First-principles data

r²SCAN gives MnPd₂Zn in P4/mmm, No. 123 a magnetic polarization J of 0.96 T and a spin polarization at EF of -28 %.

perturbation theory (r2SCAN) gives CdZnSb2 in Pca21 (temperature: 600, bands: hse06, carriers: electrons, doping: 19) an optical dielectric constant (AMSET input) of 21.3.

r²SCAN predicts that La₂(SeO₃)₃ in P-1, No. 2 has a crystal density of 5.06 g/cm^3, an E_hull (compound itself excluded from the hull) of 7 meV/atom and a cohesive energy (E_coh) of 4.97 eV per atom.

anisotropic Eliashberg theory in r2SCAN gives Sc₄ZrN₅ in I4/m, No. 87 a superconducting transition temperature from anisotropic Eliashberg theory with the r2SCAN functional of 0.0 K.

r2SCAN+rVV10 gives Nb₃SiTe₆ in Pnma, No. 62 an avg. Bader charge (Nb) of 1.13 e, an avg. Bader charge (Si) of -0.04 e and an avg. Bader charge (Te) of -0.56 e.

r2SCAN+rVV10 gives CuAu₂TaTe₄ in I222, No. 23 a crystal density of 8.38 g/cm^3, an E_hull (compound itself excluded from the hull) of 123 meV/atom and a cohesive energy (E_coh) of 3.88 eV per atom.

r²SCAN gives TaCo₂B₄ in Immm, No. 71 an elastic stiffness C11 of 598 GPa, an elastic stiffness C12 of 177 GPa, an elastic stiffness C13 of 160 GPa, an elastic stiffness C22 of 543 GPa, an elastic stiffness C23 of 172 GPa and an elastic stiffness C33 of 669 GPa.

r²SCAN gives La₂RuPd in Amm2, No. 38 an ε1 at 633 nm of -0.48 and an optical dielectric constant (imaginary part, 633 nm) of 22.

r²SCAN gives InGaSTe in Ima2, No. 46 (at 6 GPa) a dilatation ΔV/V of -16.60 %.

r2SCAN+rVV10 with HSE06 band edges gives the point defect V(Sb) in Ga₄SbAs₃ in P-43m, No. 215 (in the growth that favours it most) (remark: further charges may be stable) a formation energy in the -3 charge state with the Fermi level at the valence band maximum of 5.37 eV.

r²SCAN predicts that Fr₃(SO₄)₂ in C2/m, No. 12 has an average electron effective mass of 14.00 mₑ.

r²SCAN predicts that the (010) surface of FeTi2Si2 in C2/m (7.5 Å film) has a mean nearest-neighbour (NN) spacing of 2.377 Å, a height difference between the highest and lowest nuclei in the film of 6.182 Å and a closest atom–atom distance of 2.235 Å.

HSE06, intrinsic part, bands filled at 300 K predicts that Bi2Sb2Te3 in R-3m has a spin Hall conductivity (HSE06) of 418 ħ/e S/cm and a HSE06 spin Hall conductivity with spin polarization parallel to the spin current of 206 ħ/e S/cm.

HSE predicts that the N(O)–Y(Al) complex in α-Al₂O₃ in R-3c, No. 167 (remark: the host may rearrange around N_O–Y_Al(+3)) has a charge-state transition level (+1/+3) referenced to the VBM of 1.11 eV and a charge-state transition level (+1/+3) under the CBM of 7.00 eV.

r2SCAN+rVV10 with HSE06 band edges predicts that monolayer SnSe₂ stacked on monolayer MoSi₂N₄ (remark: this method failed a lab check: barrier for holes) has a valence band offset (MoSi₂N₄ relative to SnSe₂) of 0.506 eV.

r²SCAN predicts that La4CoAg in P21/m has a mean Bader basin volume V_Bader of La of 29.3 Å3, a mean Bader basin volume V_Bader of Co of 25.3 Å3 and a mean Bader basin volume V_Bader of Ag of 35.2 Å3.